According to LAK, Ni$_2$PtFe [No. 187] (remark: another spin order may be lower) has a net magnetic moment of 4.68 μB/formula unit.